ErMo$_3$ intermetallic (space group No. 129) by r2SCAN -> volume of the unit cell (Z = 20) 1499 Å³
PtPdAu$_2$ intermetallic (space group No. 10) by EAM (force field) -> cell volume V (Z = 3) 189.8 Å³
FeAlSn intermetallic (space group No. 107) by PBEsol -> unit cell volume (6 atoms) 91.38 Å³
zirconium ruthenium nitride (ZrRu$_2$N$_3$) (space group No. 164) by PBEsol -> cell volume V (Z = 1) 60.35 Å³